DFT results

high-pressure rhombohedral KO3Cl / PBE+D3(BJ) / unit cell volume (hexagonal axes, Z = 3): 249.3 Å³
GaCo2Y6 [Immm, No. 71] / r²SCAN / unit cell volume (36 atoms): 895.3 Å³
Al3PAs2 [Cc, No. 9] / GGA-PBE / unit cell volume: 542.3 Å³ / number of atoms in the cell: 24 / volume per atom: 22.59 Å³
cadmium orthogermanate (Cd2GeO4) [I-42m, No. 121] / r²SCAN / unit cell volume (Z = 2): 226.3 Å³
CdZnPt8Mg6 [Cmmm, No. 65] / MACE-MPA-0 (machine-learned potential) / unit cell volume: 509.4 Å³ / number of formula units Z: 2
Zn5AuPd4 [P4/mmm, No. 123] / r²SCAN / unit cell volume (10 atoms): 142.8 Å³ / volume per atom: 14.28 Å³
RbMg4SbBi2 [P4/mmm, No. 123] / DFT-LDA / unit cell volume (8 atoms): 242.1 Å³ / volume per atom: 30.26 Å³
potassium metaantimonate (KSbO3) [Pnma, No. 62] / GGA-PBEsol / unit cell volume: 249.7 Å³ / number of formula units Z: 4